Simulation summary

- AgCuF3 (C2/m): r2SCAN+U minimum copper–fluorine bond distance d_min 1.88 Å, minimum silver–fluorine bond distance d_min 2.39 Å